First-principles data

crystal & symmetry & functional & result \\
\hline
YRuIrSi$_{2}$ & I-4m2, #119 & DFT-r2SCAN & elastic constant (C11) 324 GPa; elastic constant (C12) 131 GPa; elastic constant (C13) 98.9 GPa; elastic constant (C33) 283 GPa; elastic constant (C44) 98.7 GPa; elastic constant (C66) 144 GPa \\
YAgGa5 & P4/mmm & DFT-r2SCAN & elastic constant (C11) 124 GPa; elastic constant (C12) 26.9 GPa; elastic constant (C13) 60.5 GPa; elastic constant (C33) 110 GPa; elastic constant (C44) 25.0 GPa; elastic constant (C66) 23.4 GPa \\
Y$_{2}$Sc$_{3}$Si$_{4}$ & P2$_{1}$/c, #14 & DFT-r2SCAN & elastic constant (C46) 3.7 GPa \\
BaSr$_{3}$Ag$_{4}$ & Pm, #6 & DFT-r2SCAN & elastic constant (C46) -0.4 GPa \\
Ca$_{2}$Ir$_{2}$ZnSn$_{3}$ & Cm, #8 & DFT-r2SCAN & elastic constant (C46) 2.2 GPa \\
Ba2Sr3Si4 & P21/c & DFT-r2SCAN & elastic constant (C44) 27.8 GPa; elastic constant (C55) 28.6 GPa; elastic constant (C66) 29.9 GPa; elastic constant (C15) -6.1 GPa; elastic constant (C25) 1.8 GPa; elastic constant (C35) -2.0 GPa \\
Rb$_{3}$NpO$_{4}$(OH)$_{2}$·3H$_{2}$O & C2/c, #15 & DFT-r2SCAN & elastic constant (C46) 1.6 GPa \\
TmZnGa & P6$_{3}$/mmc, #194 & DFT-r2SCAN & elastic constant (C11) 194 GPa; elastic constant (C12) 46.3 GPa; elastic constant (C13) 49.6 GPa; elastic constant (C33) 111 GPa; elastic constant (C44) 73.3 GPa \\
Rb$_{2}$FeF$_{5}$ & Pnma, #62 & r²SCAN+U & elastic constant (C11) 57.6 GPa; elastic constant (C12) 21.2 GPa; elastic constant (C13) 20.6 GPa; elastic constant (C22) 78.1 GPa; elastic constant (C23) 26.0 GPa; elastic constant (C33) 63.5 GPa \\
LuBiO$_{3}$ & R3c, #161 & DFT-r2SCAN & elastic constant (C11) 132 GPa; elastic constant (C12) 63.1 GPa; elastic constant (C13) 19.3 GPa; elastic constant (C33) 86.2 GPa; elastic constant (C44) 29.6 GPa; elastic constant (C14) 15.6 GPa \\
DyRuSi & Pnma & DFT-r2SCAN & elastic constant (C11) 235 GPa; elastic constant (C12) 96.2 GPa; elastic constant (C13) 97.7 GPa; elastic constant (C22) 211 GPa; elastic constant (C23) 132 GPa; elastic constant (C33) 179 GPa \\
ZnMn$_{3}$Cr$_{8}$S$_{16}$ & R3m, #160 & DFT-r2SCAN & elastic constant (C11) 147 GPa; elastic constant (C12) 63.7 GPa; elastic constant (C13) 57.5 GPa; elastic constant (C33) 153 GPa; elastic constant (C44) 35.4 GPa; elastic constant (C14) -8.7 GPa \\